Simulation summary

formula	space group	functional	remark	calculated minimum direct energy gap [eV]
monoclinic HoScO2Cl2	P2_1/m	r²SCAN+rVV10	4f levels left out	4.62